DFT results

AlAgGe2O6 (space group C2/c, #15), (1 1 0) slab, half a plane of O termination above half a plane of O and Ag, from the bulk band edges by HSE06 → surface ionization potential (IP) 8.8 eV
Nb2ThO7 (space group C2/m, #12), (2 0 -1) slab by r²SCAN → surface ionization potential (IP) 7.3 eV
Ni3GeS4 (space group C2), (100) surface, ending in NiGe over S, from the bulk band edges by HSE06 → surface ionization potential (IP) 5.1 eV
SnCuLa3Se7 (space group P63, #173), (10-10) slab, Se termination above Se and La, from the bulk band edges by HSE06 → surface ionization potential (IP) 5.9 eV